DFT results

PbSnSeS (space group No. 31) by r2SCAN+rVV10 -> E_compound − E_competing phases 33 meV atom⁻¹
GaBPSb (space group No. 156), at 6 gigapascals by DFT (PBEsol) -> lattice constant a 3.667 Å, length of lattice vector c 6.158 Å, D_calc 5.401 g/cm3, average nearest-neighbour interatomic distance 2.111 Å, shortest P–X distance (X in the first shell) 1.953 Å, d_max from P to its first coordination shell 1.953 Å
HgTe (space group Pnma) by r2SCAN meta-GGA -> formation energy per atom -0.1 eV atom⁻¹ [experimental value: HgTe (F-43m): formation enthalpy = -33.9 kJ/mol (298 K)]
chalcopyrite LiGaTe2 by DFT (PBEsol) -> elastic constant C13 25.91 GPa, elastic constant C33 41.49 GPa, elastic constant C44 18.39 GPa, Voigt-Reuss-Hill Poisson ratio ν_VRH 0.316, polycrystalline longitudinal elastic wave velocity vl 3.133 km/s, polycrystalline shear wave velocity 1.626 km/s
Rh2IrPt4Cu2 (space group No. 139) by r2SCAN+rVV10 -> width of the photon-energy range with indefinite permittivity 0.00 eV, C*ab 3, L* colour parameter 89, a* value 0.00, b* value 3, minimum plasma frequency over polarization directions 4.81 eV
CrV4O6 (space group C2/m) by r2SCAN+U -> formation energy per atom -2.3 eV atom⁻¹
HfSe2, freestanding sheet, in-plane strain: +4%, biaxial by DFT (PBEsol) -> electron affinity 4.9 eV
Er2Cu4P5 (space group No. 139) by r2SCAN meta-GGA -> D_calc 7.17 g/cm3, E_compound − E_competing phases 47 meV atom⁻¹, density of states at the Fermi level 0.31 per eV per atom
ThGe2N4 (space group I-4) by r2SCAN meta-GGA -> ε∞ 5.98, minimum optical vibrational frequency 129 cm-1, max. Gamma-point phonon frequency (incl. LO/TO splitting) 835 cm-1, Reststrahlen band width (Re ε < 0) within 770–1250 cm⁻¹ 2 cm-1
InAl2P2As (space group No. 119) by PET-OMat-S (machine-learned potential) (remark: without LO-TO splitting) -> highest phonon wavenumber at q = 0 (without LO–TO splitting) 412 cm-1
MnPS3 (space group No. 12), neutral manganese vacancy, supercell size: 30 atoms by rev-vdW-DF2 -> avg. 1NN radial relaxation around the defect (+ outward, − inward) 0.081 Å, largest atomic shift in the host crystal 0.145 Å
Ta2MoH2 (space group I4/mmm) by r2SCAN meta-GGA -> ω_max(Γ) without LO-TO splitting 1229 cm-1, minimum optical vibrational frequency 119 cm-1, H vibrational wavenumber (in phase with its own images) 1162 cm-1